DFT results

crystal	symmetry	functional	theoretical Eg [eV]
hexagonal RbMnCl3	P63/mmc	HSE06	5.5
BeCN2	I-4m2	HSE06	5.0
Sm2Ir3PdSi4	P-4m2	HSE06	0.0
ZrNbAl6	P4/mmm	r2SCAN	0.0